| crystal | space group | method | remark | result |
|---|---|---|---|---|
| tetragonal Au5VAs | P4/mmm, #123 | DFT-HSE06 | not the ground state | volume of the conventional unit cell (Z = 1) 131.2 Å³ |
| triclinic AmH6S4O16 | P-1, #2 | r²SCAN+rVV10 | - | volume of the conventional unit cell 314.0 Å³; number of formula units Z 1 |